Simulation summary

intermetallic VNi3 in #59
functional: MEAM (force field)
unit-cell volume (Z = 2): 95.74 Å³